First-principles data

Formula  Symmetry  Theory  Result
NbSnSe2Te2  P2/m  PBE+D3(BJ)  volume of the conventional unit cell 158.7 Å³; number of atoms in the cell 6
Lu2BiPO8  C2  DFT-PBEsol  volume of the conventional unit cell (24 atoms) 280.9 Å³
S3I  C2/m  r2SCAN+D4  volume of the conventional unit cell (16 atoms) 518.7 Å³; volume per atom 32.42 Å³
La3Ru4Fe4B6  Fmm2  PET-OMat-S (machine-learned potential)  volume of the conventional unit cell (Z = 4) 897.5 Å³